DFT results

Task: estimate the r2SCAN with HSE06 band edges result for the Al2O3–Pb3Sc interface (remark: a learned potential made the glass; doubtful).
Answer: p-type Schottky barrier height 4.605 eV

Q: What does r2SCAN with HSE06 band edges give for the Al2O3–Ag3Sb interface (remark: a learned potential made the glass; doubtful)?
A: The p-type Schottky barrier height is 3.918 eV.

Q: What does r2SCAN+rVV10 with HSE06 band edges give for TiAlN2(001) [P4/mmm] [rock salt (100)]/Bi2Se3(0001) [R-3m] (remark: this method failed a lab check: a barrier's change between two metals on one substrate)?
A: The p-type Schottky barrier height is 1.41 eV.

Task: estimate the r2SCAN+rVV10 with HSE06 band edges result for RuB2(001) [Pmmn]/PdSe2(001) [Pbca] (remark: this method failed a lab check: a barrier's change between two metals on one substrate).
Answer: p-type Schottky barrier height 0.42 eV

Q: What does r2SCAN with HSE06 band edges give for CdSr on amorphous ZrO2 (remark: a learned potential made the glass; doubtful)?
A: The p-type Schottky barrier height is 4.356 eV.

Q: What does r2SCAN with HSE06 band edges give for the HfO2–crystalline Zr3TaN4 interface, with 7 O/nm² at the interface (remark: a learned potential made the glass; doubtful)?
A: The p-type Schottky barrier height is 3.677 eV.

Q: What does r2SCAN with HSE06 band edges give for the ZrO2–HfY interface (remark: a learned potential made the glass; doubtful)?
A: The p-type Schottky barrier height is 4.269 eV.

Q: What does r2SCAN with hybrid band edges give for Al0.8B0.2O1.5/GaN (remark: a learned potential made the glass)?
A: The valence-band offset (semiconductor minus the insulator) is 1.37 eV.

Task: estimate the r2SCAN with HSE06 band edges result for Sr3Pt on amorphous HfSiO4 (remark: a learned potential made the glass; doubtful).
Answer: p-type Schottky barrier height 5.14 eV

Q: What does r2SCAN with dielectric-dependent hybrid r2SCAN band edges give for SiO2/4H-SiC(0001) (remark: a learned potential made the glass; this method missed its lab check)?
A: The valence-band offset (semiconductor minus the insulator) is 3.58 eV and the internal photoemission barrier is 6.08 eV.
When the interface of SiO2 with SiC (4H) is measured, the valence band offset is 2.9 eV (SiC's edge is the higher, (0001) face, internal photoemission).

Task: estimate the r2SCAN with HSE06 band edges result for crystalline HfC on amorphous HfO2 (remark: a learned potential made the glass; doubtful).
Answer: p-type Schottky barrier height 3.445 eV

Q: What does r2SCAN with HSE06 band edges give for NbSr on amorphous ZrO2 (remark: a learned potential made the glass; doubtful)?
A: The p-type Schottky barrier height is 4.40 eV.